{"compound": "scheelite LuVO4", "method": "HSE06", "HSE06 minimum same-k energy spacing from the lowest conduction band to the next near the conduction band minimum (up to 5 eV) [eV]": 0.14}
{"compound": "Y2Ni2Pt", "space_group": "Immm, No. 71", "method": "r2SCAN", "ρ × λ (worst axis) [×10⁻¹⁶ Ω m²]": 15.2}